Simulation summary

| Formula | Space group | Case | Method | Remark | Energy of substitution [eV] |
|---|---|---|---|---|---|
| monoclinic In2GaSb3 | C2/m | Sn atom occupying a Ga lattice site (Sn_Ga), 1 in 4 | TM | doubtful: it includes the strain energy of another functional's geometry | 0.07 |
| orthorhombic TiMo5IrAg | Pmm2 | Pb atom occupying an Ag lattice site (Pb_Ag), 1 in 4 | TM | doubtful: it includes the strain energy of another functional's geometry | 0.05 |
| V2Mn3Ru3 | R3m | Ag substituting for Ru (site 2 of 3), 1 in 12 | GGA-PBEsol | doubtful | 1.78 |
| monoclinic Sn4S3Se2Te3 | Cm | Fe atom occupying a Sn lattice site (Fe_Sn) (next to 3 S, 2 Se and 1 Te), 1 in 8 | r²SCAN | - | 0.53 |
| cubic Li2O | Fm-3m | Fe atom occupying a Li lattice site (Fe_Li), 1 in 32 | GGA-PBEsol | - | 4.64 |
| rhombohedral Ti3AlC | R-3m | Cl atom occupying a C lattice site (Cl_C), 1 in 7 | PET-OMAD-S (machine-learned potential) | - | 1.67 |
| tetragonal Mg2PtSn | P4/mmm | Cu atom occupying a Pt lattice site (Cu_Pt), 1 in 8 | GGA-PBEsol | - | 1.51 |
| rhombohedral Ta6C3N | R3 | Ge atom occupying a C lattice site (Ge_C) (site 3 of 3), 1 in 12 | HSE | doubtful: it includes the strain energy of another functional's geometry | 4.56 |
| tetragonal ScZrAl | I4mm | Ta atom occupying a Zr lattice site (Ta_Zr), 1 in 9 | GGA-PBEsol | - | 0.67 |
| tetragonal Fe4Al3B2 | P4/mmm | Si atom occupying an Al lattice site (Si_Al) (next to 2 Al, 4 B and 8 Fe), 1 in 12 | r²SCAN | - | 0.17 |
| monoclinic Ti2Ta2Ge3Si5 | C2 | In atom occupying a Si lattice site (In_Si) (next to 4 Ge, 5 Si, 3 Ta and 2 Ti), 1 in 10 | GGA-PBEsol | - | 1.33 |
| monoclinic Al2S2ClBr | Cm | Se atom occupying a S lattice site (Se_S) (site 2 of 2), 1 in 12 | r2SCAN+D3(BJ) | - | 0.53 |
| orthorhombic AuCu2Zn | Pmm2 | Ga atom occupying a Zn lattice site (Ga_Zn), 1 in 8 | PET-OMat-S (machine-learned potential) | - | 0.05 |
| PdSi3P2 | P1 | Ge substituting for Si (site 6 of 6), 1 in 18 | r²SCAN | - | 0.35 |
| L1₂-ordered Pt3Ag | - | As atom occupying an Ag lattice site (As_Ag), 1 in 8 | optB88-vdW | doubtful: it includes the strain energy of another functional's geometry | -0.06 |
| rhombohedral TiIr2RhAl4 | R-3m | Ge atom occupying an Al lattice site (Ge_Al) (8-fold site), 1 in 16 | r2SCAN+D3(BJ) | not the ground state | 1.21 |